| formula | symmetry | functional | result |
|---|---|---|---|
| AlCo3MoTa3 | P-6m2, #187 | r2SCAN meta-GGA | ρ_calc 12.02 g/cm³; mean nearest-neighbor separation 2.598 Å; lattice parameter a 5.745 Å; lattice constant c 4.073 Å; mean distance between the tantalum site and the 12 closest atoms 2.768 Å |
| MgRb2SiO4 | I-42m, #121 | MACE-MPA-0 (machine-learned potential) | softest optical mode frequency at q = 0 (negative if unstable) -64.69 cm^-1 |